formula  symmetry  system  theory  remark  result  expt.
Sc4RhAu2Ga  R-3m  -  r2SCAN  -  theoretical density 8.309 g cm⁻³; average nearest-neighbor distance 2.829 angstrom; cell parameter a 4.733 angstrom; c lattice constant 23.07 angstrom; mean Au-site bond distance (CN = 14) 3.089 angstrom  -
Ge21P6Se65S8 glass  -  -  r2SCAN+rVV10  a learned potential made the glass  mass per unit volume 3.93 g cm⁻³  -
62.2HfO2–22Al2O3–15.9ZrO2 glass (mol%)  -  -  r2SCAN+rVV10  a learned potential made the glass  density (d) 7.064 g cm⁻³; E 156.579 GPa; mean cationic coordination number ⟨CN⟩ 5.840; average bond length d_avg 2.026 angstrom; formation energy -3.547 eV atom⁻¹  -
non-crystalline Zr67Co15Ni9Ta9  -  -  r2SCAN  a learned potential made the glass  density (d) 7.764 g cm⁻³; mean coordination number (MCN) 12.42; average bond length d_avg 3.032 angstrom; formation energy -0.027 eV atom⁻¹  -
69.5In2O3-30.5ZnO glass (mol%)  -  -  r2SCAN+rVV10  a learned potential made the glass  density (d) 6.707 g cm⁻³; E 105.234 GPa; mean cationic coordination number ⟨CN⟩ 5.382; average bond length d_avg 2.139 angstrom; formation energy -1.731 eV atom⁻¹  -
monoclinic Zr36Ga12O12N  Pm  ISPIN = 1  r2SCAN  -  theoretical density 7.01 g cm⁻³; energy of cohesion 6.07 eV atom⁻¹; DOS at E_F 0.456 per eV per atom  -
MnMoF5  C2/c  -  r2SCAN+U  -  theoretical density 4.02 g cm⁻³; ΔE vs. competing phases 38 meV per atom  -
tetragonal Ti4MnInGa2  P4/mmm  -  r2SCAN  -  theoretical density 6.24 g cm⁻³; ΔE vs. competing phases 61 meV per atom; energy of cohesion 4.10 eV atom⁻¹; DOS at E_F 0.67 per eV per atom  -
Ra3Al3N5  C2/c  -  r2SCAN  -  theoretical density 6.98 g cm⁻³; ΔE vs. competing phases 10 meV per atom; energy of cohesion 4.63 eV atom⁻¹  -
non-crystalline Co70Nb18B12  -  -  r2SCAN  a learned potential made the glass  density (d) 8.605 g cm⁻³; mean coordination number (MCN) 12.2; average bond length d_avg 2.528 angstrom; formation energy 0.0180 eV atom⁻¹  -
non-crystalline Ni50B30W20  -  -  r2SCAN  a learned potential made the glass  mass per unit volume 11.3 g cm⁻³  -
orthorhombic BaSn2O5  Immm  -  r2SCAN  -  theoretical density 6.94 g cm⁻³; ΔE vs. competing phases 329 meV per atom; energy of cohesion 4.76 eV atom⁻¹  -
BaSO4  Pnma  -  r2SCAN  -  theoretical density 4.45 g cm⁻³; ΔE vs. competing phases -156 meV per atom; energy of cohesion 5.15 eV atom⁻¹  density 4.5 g/cm³ (barite, pure), cohesive energy 5.06 eV per atom (298.15 K, enthalpy of atomisation at 298 K)
63ZrO2–31SiO2–6HfO2 glass (mol%)  -  -  r2SCAN+rVV10  a learned potential made the glass  mass per unit volume 4.62 g cm⁻³  -
rhombohedral La6PaO12  R-3  -  r2SCAN  -  theoretical density 6.53 g cm⁻³; ΔE vs. competing phases 27 meV per atom; energy of cohesion 7.04 eV atom⁻¹; DOS at E_F 0.53 per eV per atom  -
Sn9Te74S17 glass  -  -  r2SCAN+rVV10  a learned potential made the glass  mass per unit volume 5.37 g cm⁻³  -